Calculated properties

1. orthorhombic Bi₃Sc₄Se (No. 65): r²SCAN highest phonon energy ħω_max 30 meV
2. tetragonal Ag₉In₂Zn (No. 123): r²SCAN highest phonon energy ħω_max 22 meV
3. trigonal BaLa₂Te₃ (No. 164): PBEsol+SOC highest phonon energy ħω_max 19 meV
4. monoclinic AgCa₃Cu (No. 11): r²SCAN highest phonon energy ħω_max 24 meV
5. hexagonal Ru₃Ta (No. 187): r²SCAN highest phonon energy ħω_max 31 meV
6. tetragonal O₃PbTi (No. 99), p-type carriers: PBEsol on HSE06 bands+SOC highest phonon energy ħω_max 107 meV
7. tetragonal As₂Pd₂Sr (No. 139): r²SCAN highest phonon energy ħω_max 27 meV
8. rhombohedral Bi₂InSe₄ (No. 166): PBEsol+SOC highest phonon energy ħω_max 20 meV
9. tetragonal CuPd₃Zr₂ (No. 99): r²SCAN highest phonon energy ħω_max 30 meV
10. orthorhombic GeIrNd (No. 62): r²SCAN highest phonon energy ħω_max 26 meV
11. Heusler Rh2CuSn (Fm-3m): r²SCAN highest phonon energy ħω_max 30 meV
12. PaPt3 (P63/mmc): PBEsol+SOC highest phonon energy ħω_max 20 meV